LaAgMgIn4 [P4/mmm] by DFT (r2SCAN) → unit cell volume (7 atoms) 177.7 Å³, volume per atom 25.39 Å³
GaAl3N4 [Pm, no. 6] by PET-OMAD-S (machine-learned potential) → conventional cell volume 171.2 Å³, number of formula units Z 2
In3Ga2P2Sb3 [R3m, no. 160] by DFT (r2SCAN) → conventional cell volume (hexagonal axes) 867.7 Å³, number of formula units Z 3
Ca5Ir3S6O6 [P-62m] by DFT (PBEsol) → unit cell volume (Z = 1) 337.0 Å³
ScCu4Cd [F-43m, no. 216] by hybrid DFT (HSE06) → cell volume V (24 atoms) 353.5 Å³
Nb2AsP [Imm2, no. 44] by DFT (PBE) → cell volume V 134.8 Å³, number of formula units Z 2
Li4Cl3F [Pm-3m, no. 221] by MACE-MPA-0 (machine-learned potential) → conventional cell volume (8 atoms) 126.1 Å³, volume per atom 15.77 Å³
Co [Im-3m, no. 229] by MEAM (force field) → cell volume V 22.14 Å³, number of atoms in the cell 2
LaMnGe2 [Cmcm, no. 63] by DFT (r2SCAN) → conventional cell volume 340.2 Å³, number of atoms in the cell 16
ScPd2Cu [I4/mmm, no. 139] by DFT (r2SCAN) → cell volume V (8 atoms) 121.3 Å³
Co2Cu3Al2 [C2/m] by DFT (PBEsol) → conventional cell volume (Z = 2) 162.0 Å³
NiAs-type TiAs [P63/mmc] by PET-OMAD-S (machine-learned potential) → unit-cell volume (Z = 2) 68.20 Å³
NdVGe3 [P63/mmc] by DFT (r2SCAN) → unit-cell volume 192.3 Å³, number of formula units Z 2
karrooite (MgTi2O5) [Cmcm] by PET-OMat-S+D3(BJ) (machine-learned potential) → volume of the conventional unit cell 366.7 Å³, number of formula units Z 4
TiBe [Pm-3m] by r²SCAN+rVV10 → conventional cell volume (Z = 1) 24.98 Å³
TiMo3N4 [P-3m1, no. 164] by SevenNet-l3i5 (machine-learned potential) → unit cell volume 81.61 Å³, number of atoms in the cell 8, volume per atom 10.20 Å³
Cs4SeS4 [P-43m, no. 215] by PBEsol+D3(BJ) → volume of the unit cell (Z = 1) 313.7 Å³
SrMoO2 [P4/mmm, no. 123] by r²SCAN+U → unit cell volume (4 atoms) 59.12 Å³, volume per atom 14.78 Å³
RbCuZrSe3 [Cmcm, no. 63] by DFT (PBE) → cell volume 628.1 Å³, number of atoms in the cell 24
NaLiSn2S5 [Ama2] by DFT (r2SCAN) → conventional cell volume (Z = 4) 922.7 Å³, volume per atom 25.63 Å³
CuCd2ScTe4 [Ama2, no. 40] by PET-OMAD-S (machine-learned potential) → unit cell volume (32 atoms) 1018 Å³
PbClI [P3m1, no. 156] by DFT (LDA) → unit cell volume 100.9 Å³, number of atoms in the cell 3
Ti2WMoSe4Te3S [Pm] by PBE+D3(BJ) → unit cell volume 259.2 Å³, number of atoms in the cell 12, volume per atom 21.60 Å³
tetragonal perovskite KCrF3 by r²SCAN+rVV10 → cell volume 286.6 Å³, number of formula units Z 4, volume per atom 14.33 Å³
Ni4SnSiO8 [F-43m] by MACE-MPA-0 (machine-learned potential) → unit-cell volume (56 atoms) 595.5 Å³
delafossite CuGaO2 [R-3m, no. 166] by r²SCAN+U+rVV10 → unit cell volume (hexagonal axes) 129.8 Å³, number of formula units Z 3
Si2AsH4 [R-3, no. 148] by DFT (r2SCAN) → unit cell volume (hexagonal axes) 2240 Å³, number of formula units Z 18
Ba2AlSbTe5 [Pnma] by r²SCAN+rVV10 → unit-cell volume 1302 Å³, number of formula units Z 4, volume per atom 36.17 Å³
TaNbV2O10 [Amm2, no. 38] by DFT (PBEsol) → unit cell volume 433.0 Å³, number of formula units Z 2, volume per atom 15.47 Å³
Bi2SbSe5 [C2/m, no. 12] by r²SCAN+rVV10 → unit cell volume 921.9 Å³, number of formula units Z 4, volume per atom 28.81 Å³
AgCuCdSiSe4 [I-4] by PET-OMat-S (machine-learned potential) → conventional cell volume 394.6 Å³, number of atoms in the cell 16
GaN [Fmm2, no. 42] by rev-vdW-DF2 → unit-cell volume (Z = 4) 110.1 Å³, volume per atom 13.76 Å³